DFT results

According to r2SCAN, TaFe3 [Fm-3m] has a magnetic moment at the Ta site of -0.53 μB.

At the HSE06 level, InGeMoO6 [P42nm] shows a calculated Eg^dir of 2.38 eV.

At the r2SCAN level, Mn6ZnP4 [P-6m2] shows a ρ of 5.84 g/cm³.

According to r2SCAN, Pt2SnSb3 [Pm] has a real dielectric function ε1(633 nm) of 13 and an imaginary part of the dielectric function at 633 nm of 23.